Calculated properties

Task: estimate the r2SCAN result for Ca6Si2N (Fm-3m, cubic).
Answer: number of electrons outside the atoms per formula unit 0.51